First-principles data

CaBeSiO4 (Cm) was studied in r2SCAN, where its hole eff. mass (b direction) equals 1.0 m0, its hole effective mass m<sub>h</sub>* at 4° from the (001) normal equals 2.5 m0 and its hole effective mass at 4° from the a axis equals 5.4 m0. Within r2SCAN, Ba6Cr3O14 (P3) is found to have an E<sub>form</sub> of -2.61 eV per atom. CuFeRh<sub>4</sub>Se<sub>8</sub> (F-43m) was studied in r2SCAN, where its Pugh's ratio B/G equals 2.51, its longitudinal speed of sound equals 4.58 km s⁻¹, its transverse wave speed c<sub>T</sub> equals 2.34 km s⁻¹, its mean sound velocity v<sub>m</sub> equals 2.62 km s⁻¹, its characteristic Debye temperature Θ equals 288 K and its glass limit of κ<sub>lat</sub> equals 0.70 W m-1 K-1. B20 osmium monosilicide was studied in r2SCAN+SOC (remark: The undoped crystal's own electrons and holes change the coefficient by 10 μV/K or more up to 10¹⁸ per cm³ at 300 K, up to 10²⁰ at 600 K and up to 10²⁰ at 900 K, and the second set's often at heavier doping and lower temperature too. Those values hang on the gap, and on giving electrons and holes the same relaxation time. HSE06 gives these bands a gap of 0.77 eV), where its intrinsic thermopower at 300 K with a scattering rate proportional to the density of states equals 353 uV/K, its intrinsic thermopower at 600 K with a scattering rate proportional to the density of states equals 216 uV/K and its intrinsic thermopower at 900 K with a scattering rate proportional to the density of states equals 160 uV/K. barium pyroborate (P-1) was studied in r2SCAN, where its hull distance equals 9 meV atom⁻¹, its energy of cohesion equals 6.38 eV per atom and its ρ equals 4.40 g/cm3. Bi2MgTiO6 (P1) was studied in r2SCAN (remark: signs depend on the cell's orientation), where its linear electro-optic coefficient r<sub>13</sub> equals 1.54 pm/V, its linear electro-optic coefficient r<sub>31</sub> equals 1.07 pm/V, its linear electro-optic coefficient r<sub>42</sub> equals 0.93 pm/V, its linear electro-optic coefficient r<sub>23</sub> equals -0.72 pm/V, its linear electro-optic coefficient r<sub>61</sub> equals 0.69 pm/V and its linear electro-optic coefficient r<sub>63</sub> equals 0.48 pm/V. Mobile holes (h⁺) in P-copper tungsten sulfide was studied in HSE06+SOC, where its 300 K Seebeck coefficient when doped to 1e+18 carriers per cubic centimeter equals 585 uV/K, its 300 K Seebeck coefficient when doped to 1e+19 carriers per cubic centimeter equals 389 uV/K, its 300 K Seebeck coefficient when doped to 1e+20 carriers per cubic centimeter equals 208 uV/K and its 300 K Seebeck coefficient when doped to 1e+21 carriers per cubic centimeter equals 88 uV/K. Interstitial H in Cs2LiScCl6 (R-3m) (in the growth that favours it most) was studied in r2SCAN+rVV10 with HSE06 band edges, where its defect formation energy at the valence band maximum (q = +1) equals -0.96 eV, its defect formation energy at the valence band maximum (q = 0) equals 3.33 eV and its defect formation energy at the valence band maximum (q = -1) equals 6.74 eV. Within r2SCAN, IrNi<sub>2</sub>Ta<sub>2</sub> (P4/mbm) is found to have a bulk elastic modulus of 273 GPa. Al<sub>4</sub>Au<sub>4</sub>Ba (I4/m) was studied in r2SCAN, where its unscreened free-electron (Drude) plasma energy equals 2.91 eV, its lowest unscreened intraband plasma energy over electric-field directions equals 2.66 eV, its position of the lowest plasmon resonance equals 10.01 eV, its −ε′/ε″ (633 nm) equals 0.06, its solar energy absorption of an opaque layer equals 42 % and its luminous transmittance of a 10 nm thick film equals 18 %. Within r2SCAN+rVV10, amorphous Al55Ti30Y15 oxide (remark: a learned potential made the glass) is found to have a minimum thermal conductivity κ<sub>min</sub> at 300 K from the Cahill model of 1.3 W m-1 K-1, a κ<sub>min</sub> (Cahill-Pohl, high-T limit) of 1.6 W m-1 K-1, a longitudinal speed of sound of 6.94 km s⁻¹ and a shear wave speed of 3.73 km s⁻¹. Within r2SCAN+rVV10, C<sub>14</sub>H<sub>13</sub>N<sub>3</sub>O<sub>7</sub>Zn (P-1) is found to have a shortest H–O bond length of 0.97 Å, a shortest H–C bond length of 1.08 Å, a shortest N–O bond length of 1.23 Å, a shortest C–O bond length of 1.24 Å, a shortest N–C bond length of 1.28 Å and a shortest C–C bond length of 1.38 Å. MgPdZn<sub>2</sub> (I4/mmm) was studied in r2SCAN, where its calculated bandgap equals 0.00 eV. Within r2SCAN+rVV10 with HSE06 band edges, a bilayer with MoTe<sub>2</sub> on top of Bi<sub>2</sub>Te<sub>2</sub>Se (remark: unreliable, as it has next to no gap) is found to have a CBO (MoTe<sub>2</sub> relative to Bi<sub>2</sub>Te<sub>2</sub>Se) of 1.21 eV. Within r2SCAN, Ag<sub>2</sub>BaGeS<sub>2</sub>Te<sub>2</sub> (C2) is found to have a directionally averaged hole effective mass (harmonic mean) of 0.592 m0. Within r2SCAN with HSE06 band edges, a N_S center in Er3CuSnS7 (No. 173) (Wyckoff site 2b, x = 1/3, y = 2/3, z = 0.82) (remark: further charges may be stable) is found to have an emission FWHM at 300 K for electron capture in charge state 0 of 0.35 eV. Within r2SCAN+rVV10, AsIrLa<sub>4</sub>Se<sub>2</sub> (P2/m) is found to have a mean ε2 over 800–2500 nm (interband only, no Drude term) of 6.5. Within r2SCAN, FrPbF5 (Imma) is found to have a hole eff. mass (b direction) of 2.0 m0, a m<sub>h</sub>* along c of 2.2 m0 and a hole mass along the a-axis of 4.9 m0. Within r2SCAN, AuNiSn<sub>4</sub>Sr<sub>2</sub> (Amm2) is found to have a spectral position of the reflectivity minimum of 540 nm and a reflectivity at the dip of 45 %. Within HSE06, Cl on S's site in LaCuS2 (P21/c) (site 4e at 0.42 0.12 0.72) is found to have a (+1/0) donor level above the valence band of 2.17 eV and a (+1/0) donor level below the conduction band of 0.02 eV. half-Heusler NbCoSb (F-43m) was studied in PBEsol, where its bulk elastic modulus equals 175 GPa. In<sub>2</sub>NOSr<sub>6</sub> (Fm-3m) was studied in r2SCAN+rVV10, where its mean Bader atomic volume of strontium equals 21.4 Å^3, its mean Bader atomic volume of indium equals 58.3 Å^3, its mean Bader atomic volume of oxygen equals 18.3 Å^3 and its mean Bader atomic volume of nitrogen equals 21.0 Å^3. an AlAs<sub>3</sub>Ga<sub>2</sub>(100) slab (C2) (slab thickness = 12.0 Å) was studied in HSE06, where its mean NN distance equals 2.443 Å, its height difference between the highest and lowest nuclei in the film equals 10.53 Å and its shortest interatomic distance equals 2.423 Å. Ba<sub>2</sub>CaPd (Pnna) was studied in r2SCAN, where its electric field gradient V<sub>zz</sub> at Ba equals 4.36 ×10²¹ V/m², its quadrupole asymmetry parameter for barium equals 0.24, its Ba quadrupolar coupling magnitude equals 24.9 MHz, its max. NQR freq. (Ba) equals 12.6 MHz, its electric field gradient V<sub>zz</sub> at Ca equals -3.12 ×10²¹ V/m² and its quadrupole asymmetry parameter for calcium equals 0.14.